amorphous 70.8SiO$_{2}$–12.4B$_{2}$O$_{3}$–16.9ZnO (mol%) by r²SCAN+rVV10 (remark: a learned potential made the glass) -> density ρ 2.519 g cm⁻³, elastic modulus (E) 56.641 GPa, mean cation coordination number 3.776, mean bond length ⟨d⟩ 1.627 Å, energy of formation from the elements -2.703 eV atom⁻¹
amorphous 84.4SiO$_{2}$–8.7Al$_{2}$O$_{3}$–6.9Na$_{2}$O (mol%) by r²SCAN+rVV10 (remark: a learned potential made the glass; the cells have voids) -> density ρ 2.24 g cm⁻³
monoclinic Ag$_{2}$Ga$_{2}$Te$_{3}$Se [C2] by r²SCAN+rVV10 -> density ρ 5.92 g cm⁻³, E$_{compound}$ − E$_{competing}$ phases 9 meV/atom, E$_{coh}$ per atom 3.17 eV atom⁻¹
monoclinic BeSn$_{2}$N$_{2}$ [P2$_{1}$] by r²SCAN+rVV10 -> density ρ 6.44 g cm⁻³, E$_{compound}$ − E$_{competing}$ phases 69 meV/atom, E$_{coh}$ per atom 4.45 eV atom⁻¹, density of states at the Fermi energy 0.11 per eV per atom
rhombohedral Y$_{5}$B [R$\bar{3}$m] by DFT-r2SCAN -> density ρ 4.55 g cm⁻³, E$_{compound}$ − E$_{competing}$ phases 50 meV/atom, E$_{coh}$ per atom 4.57 eV atom⁻¹, density of states at the Fermi energy 0.70 per eV per atom
monoclinic MgSc$_{5}$N$_{6}$ [C2/m] by DFT-r2SCAN -> density ρ 4.09 g cm⁻³, E$_{compound}$ − E$_{competing}$ phases 83 meV/atom, E$_{coh}$ per atom 6.08 eV atom⁻¹, density of states at the Fermi energy 0.26 per eV per atom
a-As$_{42}$Ge$_{23}$Te$_{35}$ by r²SCAN+rVV10 (remark: a learned potential made the glass) -> density ρ 5.163 g cm⁻³, elastic modulus (E) 25.711 GPa, mean coordination 2.903, mean bond length ⟨d⟩ 2.570 Å, energy of formation from the elements 0.087 eV atom⁻¹
rhombohedral In$_{4}$NPSb$_{2}$ [R3m] by DFT-r2SCAN -> density ρ 5.649 g cm⁻³, mean nearest-neighbour distance 2.509 Å, unit cell dimension a 4.236 Å, lattice parameter c 42.43 Å, average distance from the In site to the atoms in its nearest-neighbour shell 2.616 Å
monoclinic CsSbTe$_{4}$ [P2$_{1}$/c] by r²SCAN+rVV10 -> density ρ 5.00 g cm⁻³, E$_{compound}$ − E$_{competing}$ phases 66 meV/atom, E$_{coh}$ per atom 2.63 eV atom⁻¹
a-Hf$_{0.62}$La$_{0.25}$Zr$_{0.13}$O$_{1.12}$N$_{0.503}$ by r²SCAN+rVV10 (remark: a learned potential made the glass) -> density ρ 8.18 g cm⁻³
monoclinic LiScBr$_{4}$ [P2/m] by r²SCAN+rVV10 -> density ρ 3.88 g cm⁻³, E$_{compound}$ − E$_{competing}$ phases 12 meV/atom, E$_{coh}$ per atom 3.83 eV atom⁻¹
tetragonal Ca$_{2}$HgN$_{2}$ [I4/mmm] by r²SCAN+rVV10 -> density ρ 6.07 g cm⁻³, E$_{compound}$ − E$_{competing}$ phases 38 meV/atom, E$_{coh}$ per atom 3.68 eV atom⁻¹, density of states at the Fermi energy 0.07 per eV per atom
hexagonal RbMgBr$_{3}$ [P6$_{3}$/mmc] by r²SCAN+rVV10 -> density ρ 3.82 g cm⁻³, E$_{compound}$ − E$_{competing}$ phases -16 meV/atom, E$_{coh}$ per atom 3.27 eV atom⁻¹
monoclinic Pb$_{2}$B$_{2}$O$_{5}$ [P2$_{1}$/c] by r²SCAN+rVV10 -> density ρ 6.95 g cm⁻³, E$_{compound}$ − E$_{competing}$ phases 26 meV/atom, E$_{coh}$ per atom 5.70 eV atom⁻¹
brezinaite (Cr$_{3}$S$_{4}$) by DFT-r2SCAN -> density ρ 3.85 g cm⁻³, E$_{compound}$ − E$_{competing}$ phases 37 meV/atom, E$_{coh}$ per atom 4.17 eV atom⁻¹ [experiment: density = 4.12 g/cm³ (brezinaite, X-ray density)]
tetragonal Pb$_{2}$TiO$_{3}$ [P4mm] by r²SCAN+U+rVV10 -> density ρ 8.41 g cm⁻³, E$_{compound}$ − E$_{competing}$ phases 117 meV/atom, density of states at the Fermi energy 0.09 per eV per atom
CsTi2Ir8Sb2 [Amm2] by DFT-r2SCAN -> density ρ 11.62 g cm⁻³, E$_{compound}$ − E$_{competing}$ phases 448 meV/atom, E$_{coh}$ per atom 5.73 eV atom⁻¹, density of states at the Fermi energy 0.50 per eV per atom
ThH2S [No. 59] by DFT-r2SCAN -> density ρ 7.71 g cm⁻³, E$_{compound}$ − E$_{competing}$ phases -61 meV/atom, E$_{coh}$ per atom 4.67 eV atom⁻¹
rhombohedral TmBiTe$_{3}$ [R3m] by HSE06+D3 -> density ρ 8.02 g cm⁻³, E$_{compound}$ − E$_{competing}$ phases 21 meV/atom
tetragonal Ca$_{4}$Mg$_{2}$OsO$_{4}$ [I4/mmm] by r²SCAN+rVV10 -> density ρ 4.84 g cm⁻³, E$_{compound}$ − E$_{competing}$ phases 124 meV/atom, E$_{coh}$ per atom 5.23 eV atom⁻¹, density of states at the Fermi energy 0.17 per eV per atom
Al3Si [Pm-3m] by DFT-PBEsol -> density ρ 2.91 g cm⁻³, E$_{compound}$ − E$_{competing}$ phases 78 meV/atom, density of states at the Fermi energy 0.38 per eV per atom
orthorhombic CaCu$_{5}$Ga$_{7}$ [Imm2] by DFT-r2SCAN -> density ρ 7.29 g cm⁻³, E$_{compound}$ − E$_{competing}$ phases 19 meV/atom, E$_{coh}$ per atom 3.41 eV atom⁻¹, density of states at the Fermi energy 0.27 per eV per atom
amorphous Hf68Al20Zr12 oxynitride with 28% N by r²SCAN+rVV10 (remark: a learned potential made the glass) -> density ρ 8.30 g cm⁻³
tetragonal LaScZnIn [P4$_{2}$/mmc] by DFT-r2SCAN -> density ρ 5.976 g cm⁻³, mean nearest-neighbour distance 3.203 Å, unit cell dimension a 5.203 Å, lattice parameter c 7.473 Å, average bond length from La to its 8 closest atoms 3.203 Å